We ran r²SCAN on FeTh₅Se₄ (C2/m) and found that its area fraction of {001} facets in the Wulff shape is 22 %.